Formula & Symmetry & Case & Functional & Remark & Result \\
\hline
MgFe2SnO6 & R3 & at 600 K & r2SCAN+U & - & heat-carrier mean free path (median) 30 nm; median group speed of heat-conducting phonon modes 3.8 km s⁻¹; median relaxation time τ of the heat carriers 6.5 ps \\
V2Te2O9 & Fdd2 & - & r²SCAN & - & mean V Bader volume 6.5 Å³; mean Te Bader volume 17.6 Å³; mean O Bader volume 13.9 Å³ \\
YS/β-Ga$_{2}$O$_{3}$ (001) interface & - & - & r2SCAN with HSE06 band edges & this method failed its lab check & electron injection barrier -0.21 eV; hole injection barrier 4.40 eV \\
thoreaulite (SnTa$_{2}$O$_{6}$) & - & H interstitial defect & r2SCAN with HSE06 band edges & - & (+/-) CTL above the VBM 2.39 eV; (+/-) CTL below the CBM 0.65 eV \\